Calculated properties

a fit to the RPA's screening (on r2SCAN's bands) run on NaTl2LuF6 [I4/m] finished: inverse range of the dielectric screening = 1.29 Å⁻¹